DFT results

Ca2V3O8 (space group C2/m, #12) (start: r²SCAN) was studied in G0W0 from r2SCAN, where its CBM spin splitting (G0W0, r²SCAN starting point) equals 0.56 eV and its valence band edge spin splitting (G0W0 on r2SCAN) equals 2.63 eV.